DFT-r2SCAN run on Na4Np3TiS8 [R-3m] finished: plasma energy ħω_p = 0.29 eV, rms band velocity at the Fermi level = 1.43 ×10⁵ m/s, bulk resistivity × electron mean free path = 912 ×10⁻¹⁶ Ω m², lowest free-carrier plasma energy = 0.14 eV, plasma frequency along the direction where it is highest = 0.34 eV, ρ × λ (best axis) = 668 ×10⁻¹⁶ Ω m²
DFT-r2SCAN run on PdTi₃Se₆ [R3̄] finished: plasma energy ħω_p = 1.92 eV, rms band velocity at the Fermi level = 3.11 ×10⁵ m/s, bulk resistivity × electron mean free path = 44.3 ×10⁻¹⁶ Ω m², lowest free-carrier plasma energy = 1.89 eV, plasma frequency along the direction where it is highest = 1.94 eV, ρ × λ (best axis) = 41.4 ×10⁻¹⁶ Ω m²
DFT-r2SCAN run on Pa₃B₂C₄ [Immm] finished: plasma energy ħω_p = 2.89 eV, rms band velocity at the Fermi level = 3.11 ×10⁵ m/s, bulk resistivity × electron mean free path = 19.4 ×10⁻¹⁶ Ω m², lowest free-carrier plasma energy = 1.88 eV, plasma frequency along the direction where it is highest = 3.41 eV, ρ × λ (best axis) = 14.7 ×10⁻¹⁶ Ω m²
DFT-r2SCAN run on Zr3Au2Ga4 [C2/m] finished: plasma energy ħω_p = 3.31 eV, rms band velocity at the Fermi level = 4.10 ×10⁵ m/s, bulk resistivity × electron mean free path = 19.5 ×10⁻¹⁶ Ω m², lowest free-carrier plasma energy = 2.89 eV, plasma frequency along the direction where it is highest = 4.01 eV, ρ × λ (best axis) = 14.6 ×10⁻¹⁶ Ω m²
DFT-r2SCAN run on LaTcSiN [P4/nmm] finished: plasma energy ħω_p = 3.75 eV, rms band velocity at the Fermi level = 4.93 ×10⁵ m/s, bulk resistivity × electron mean free path = 18.0 ×10⁻¹⁶ Ω m², lowest free-carrier plasma energy = 1.81 eV, plasma frequency along the direction where it is highest = 4.41 eV, ρ × λ (best axis) = 12.9 ×10⁻¹⁶ Ω m²
DFT-r2SCAN run on YbAgAuSi₂ [I4̄m2] finished: plasma energy ħω_p = 4.55 eV, rms band velocity at the Fermi level = 6.08 ×10⁵ m/s, bulk resistivity × electron mean free path = 14.7 ×10⁻¹⁶ Ω m², lowest free-carrier plasma energy = 4.32 eV, plasma frequency along the direction where it is highest = 4.97 eV, ρ × λ (best axis) = 12.1 ×10⁻¹⁶ Ω m²
r2SCAN+rVV10 run on Sr2Pt4SnBi3 [P-4m2] finished: plasma energy ħω_p = 4.08 eV, rms band velocity at the Fermi level = 5.33 ×10⁵ m/s, bulk resistivity × electron mean free path = 17.2 ×10⁻¹⁶ Ω m², lowest free-carrier plasma energy = 2.34 eV, plasma frequency along the direction where it is highest = 4.72 eV, ρ × λ (best axis) = 13.4 ×10⁻¹⁶ Ω m²
DFT-r2SCAN run on Sc2Zr4C3S3 [C2/c] finished: plasma energy ħω_p = 3.71 eV, rms band velocity at the Fermi level = 4.69 ×10⁵ m/s, bulk resistivity × electron mean free path = 17.6 ×10⁻¹⁶ Ω m², lowest free-carrier plasma energy = 1.06 eV, plasma frequency along the direction where it is highest = 4.50 eV, ρ × λ (best axis) = 12.1 ×10⁻¹⁶ Ω m²
DFT-r2SCAN run on LaCu [Pm3̄m] finished: plasma energy ħω_p = 5.56 eV, rms band velocity at the Fermi level = 6.56 ×10⁵ m/s, bulk resistivity × electron mean free path = 10.5 ×10⁻¹⁶ Ω m²
DFT-r2SCAN run on V₄Rh₅In [P4/mmm] finished: plasma energy ħω_p = 4.02 eV, rms band velocity at the Fermi level = 3.60 ×10⁵ m/s, bulk resistivity × electron mean free path = 11.8 ×10⁻¹⁶ Ω m², lowest free-carrier plasma energy = 2.92 eV, plasma frequency along the direction where it is highest = 4.47 eV, ρ × λ (best axis) = 9.95 ×10⁻¹⁶ Ω m²
DFT-r2SCAN run on ZrCu₉In₂ [R3̄m] finished: plasma energy ħω_p = 4.04 eV, rms band velocity at the Fermi level = 4.16 ×10⁵ m/s, bulk resistivity × electron mean free path = 14.0 ×10⁻¹⁶ Ω m², lowest free-carrier plasma energy = 3.67 eV, plasma frequency along the direction where it is highest = 4.21 eV, ρ × λ (best axis) = 13.1 ×10⁻¹⁶ Ω m²
DFT-r2SCAN run on Ba₃Lu₂TcO₉ [P3̄m1] finished: plasma energy ħω_p = 0.26 eV, rms band velocity at the Fermi level = 0.72 ×10⁵ m/s, bulk resistivity × electron mean free path = 573 ×10⁻¹⁶ Ω m², lowest free-carrier plasma energy = 0.19 eV, plasma frequency along the direction where it is highest = 0.29 eV, ρ × λ (best axis) = 473 ×10⁻¹⁶ Ω m²
DFT-r2SCAN run on Mg₂PdSi₂ [C2/m] finished: plasma energy ħω_p = 4.55 eV, rms band velocity at the Fermi level = 7.31 ×10⁵ m/s, bulk resistivity × electron mean free path = 18.4 ×10⁻¹⁶ Ω m², lowest free-carrier plasma energy = 3.57 eV, plasma frequency along the direction where it is highest = 5.46 eV, ρ × λ (best axis) = 13.5 ×10⁻¹⁶ Ω m²
r2SCAN+rVV10 run on Sr₉Bi₃N₂ [P3̄m1] finished: plasma energy ħω_p = 2.06 eV, rms band velocity at the Fermi level = 4.78 ×10⁵ m/s, bulk resistivity × electron mean free path = 57.2 ×10⁻¹⁶ Ω m², lowest free-carrier plasma energy = 1.92 eV, plasma frequency along the direction where it is highest = 2.13 eV, ρ × λ (best axis) = 54.0 ×10⁻¹⁶ Ω m²
DFT-r2SCAN run on Rb₂Hg₇ [P3̄m1] finished: plasma energy ħω_p = 3.52 eV, rms band velocity at the Fermi level = 6.94 ×10⁵ m/s, bulk resistivity × electron mean free path = 28.8 ×10⁻¹⁶ Ω m², lowest free-carrier plasma energy = 3.50 eV, plasma frequency along the direction where it is highest = 3.54 eV, ρ × λ (best axis) = 27.1 ×10⁻¹⁶ Ω m²
DFT-r2SCAN run on TiVCr [Imma] finished: plasma energy ħω_p = 3.90 eV, rms band velocity at the Fermi level = 2.45 ×10⁵ m/s, bulk resistivity × electron mean free path = 8.78 ×10⁻¹⁶ Ω m², lowest free-carrier plasma energy = 3.49 eV, plasma frequency along the direction where it is highest = 4.30 eV, ρ × λ (best axis) = 7.59 ×10⁻¹⁶ Ω m²